Q: What does DFT-r2SCAN give for Ni$_{15}$In$_{4}$Si (nickel indium silicide) in #123?
A: The μ_0M_s is 0.18 T and the Fermi-level spin polarization is -67 %.

Task: estimate the DFT-r2SCAN result for CuCoOS in #11 (remark: has imaginary modes).
Answer: softest phonon mode frequency (negative if unstable) -87 cm⁻¹ and high-frequency edge of the phonon DOS 686 cm⁻¹